Computed values

PbGe4SeSTe3 in Cm, #8 was studied in r²SCAN, where its average distance d_avg from S to the 3 nearest atoms equals 2.584 Å and its average distance d_avg from Se to the 3 nearest atoms equals 2.703 Å.